Simulation summary

At the r2SCAN meta-GGA level, Zr₃TiN₄ in R3̄m shows an energy above hull of 48 meV/atom, a cohesive energy of 7.02 eV/atom, a states at Fermi level of 0.34 per eV per atom, an unenhanced Sommerfeld coefficient of 6.40 mJ/(mol K²) and a density of 6.86 g/cm³.